| Formula | Space group | Case | Functional | Result |
|---|---|---|---|---|
| Cd7S2Te5 | R3m | - | Stillinger-Weber (force field) | frequency of the lowest Γ-point optical mode (negative values denote imaginary frequencies) 24.84 cm^-1 |
| TaCo3 | I4/mmm | - | PBEsol | frequency of the lowest Γ-point optical mode (negative values denote imaginary frequencies) 175.2 cm^-1 |
| Zn2CdHgS3Se | Amm2 | +2.25% biaxial strain in the (100) plane, other dimensions held | Stillinger-Weber (force field) | frequency of the lowest Γ-point optical mode (negative values denote imaginary frequencies) 64.70 cm^-1 |
| orthorhombic GeS | - | +1.5% shear strain between [010] and [100] | r2SCAN+rVV10 | frequency of the lowest Γ-point optical mode (negative values denote imaginary frequencies) 43.82 cm^-1 |
| Al4SbN3 | P2_1 | - | PET-OMAD-S+D3(BJ) (machine-learned potential) | frequency of the lowest Γ-point optical mode (negative values denote imaginary frequencies) 111.8 cm^-1 |
| calcium gold zinc silicide (CaAuZn2Si) | I4mm | -1.2% uniaxial strain along [100] | r²SCAN | frequency of the lowest Γ-point optical mode (negative values denote imaginary frequencies) 87.37 cm^-1 |
| LiAlSiSe4 | I-4 | - | PET-OMat-S (machine-learned potential) | frequency of the lowest Γ-point optical mode (negative values denote imaginary frequencies) 72.33 cm^-1 |
| rubidium potassium palladium bromide (RbKPdBr4) | Pmmm | at 3 GPa | HSE06 | frequency of the lowest Γ-point optical mode (negative values denote imaginary frequencies) 67.34 cm^-1 |
| Sr4B2O6BrCl | P3m1 | on the lattice of Ba4B2O6BrCl | r²SCAN | frequency of the lowest Γ-point optical mode (negative values denote imaginary frequencies) 37.27 cm^-1; ⟨ε∞⟩ 2.695; n_avg (long-wavelength limit, mean over directions) 1.641; extraordinary minus ordinary refractive index -0.067 |
| rock salt InP | - | -2.25% uniaxial strain along [111] | PBEsol | frequency of the lowest Γ-point optical mode (negative values denote imaginary frequencies) 173.6 cm^-1 |
| vanadium tantalum niobium carbide (V2TaNbC4) | Pmm2 | - | PBEsol | frequency of the lowest Γ-point optical mode (negative values denote imaginary frequencies) 140.2 cm^-1 |
| K2NiF4-type Ca2SiO4 | I4/mmm | - | r²SCAN | frequency of the lowest Γ-point optical mode (negative values denote imaginary frequencies) 202.1 cm^-1 |
| intermetallic LaPdGaZn | R3m | - | PBEsol | frequency of the lowest Γ-point optical mode (negative values denote imaginary frequencies) 71.63 cm^-1; ab-plane electron-phonon resistivity at room temperature 46.13 micro-ohm cm; phonon-limited resistivity along the c axis at room temperature 107.7 micro-ohm cm; EPC constant λ 1.057; mean free path le of conduction electrons at room temperature 2.336 nm |
| GaAlPAs | R3m | -3% uniaxial strain along [0001], other dimensions held | r²SCAN | frequency of the lowest Γ-point optical mode (negative values denote imaginary frequencies) 74.65 cm^-1 |
| intermetallic ZrTiNi | P4/nmm | - | PBEsol | frequency of the lowest Γ-point optical mode (negative values denote imaginary frequencies) 72.82 cm^-1 |
| intermetallic TiFe4Pd | F-43m | - | MACE-MPA-0 (machine-learned potential) | frequency of the lowest Γ-point optical mode (negative values denote imaginary frequencies) 132.5 cm^-1 |